## rhombohedral NiS2 (R-3m)
r2SCAN results
volume of the conventional unit cell (hexagonal axes): 148.3 Å³
number of formula units Z: 3

## tetragonal ordered HgS0.5Se0.5 (P-4m2)
r²SCAN+D3(BJ) results
volume of the unit cell: 109.8 Å³
number of atoms in the cell: 4

## Li2Y (Fd-3m)
PBEsol results
unit cell volume: 554.3 Å³
number of atoms in the cell: 24

## SrSc2TiO6 (R3)
MACE-MPA-0 (machine-learned potential) results
volume of the unit cell (hexagonal axes): 379.2 Å³
number of formula units Z: 3

## hexagonal HfRhP (P-62m)
MACE-MPA-0 (machine-learned potential) results
unit cell volume: 136.6 Å³
number of atoms in the cell: 9

## Cd2As3P (C2)
PET-OMAD-S (machine-learned potential) results
conventional cell volume: 287.3 Å³
number of atoms in the cell: 12
volume per atom: 23.94 Å³

## Ti3Nb2MoB4 (Amm2)
r2SCAN results
cell volume: 237.0 Å³
number of formula units Z: 2

## orthorhombic Ta2SiGe (Cmmm)
PBEsol results
unit cell volume: 127.5 Å³
number of formula units Z: 2